Simulation summary

BaAg2VS4 (space group I222) was studied in r2SCAN meta-GGA, where its single-crystal elastic constant C11 equals 82.3 GPa, its single-crystal elastic constant C12 equals 38.0 GPa, its single-crystal elastic constant C13 equals 29.4 GPa, its single-crystal elastic constant C22 equals 52.6 GPa, its single-crystal elastic constant C23 equals 23.8 GPa and its single-crystal elastic constant C33 equals 58.5 GPa.
Cs3LuAs2 (space group Ibam) was studied in r2SCAN+rVV10, where its distance to the convex hull equals 2 meV/atom, its energy of cohesion equals 3.05 eV atom⁻¹ and its D_calc equals 4.89 g/cm3.
Within r2SCAN meta-GGA, TaIrGe (space group F-43m) is found to have a first-order pressure coefficient of the electronic gap of -2.9 meV/GPa, a calculated slope of Eg versus the natural logarithm of volume of 0.64 eV, a calculated derivative of the smallest direct gap with respect to ln V of 0.15 eV and a bulk modulus of elasticity of 216 GPa.
Within HSE06 hybrid DFT, LaPt4Pd (space group P-6m2) is found to have a calculated bandgap energy of 0.00 eV.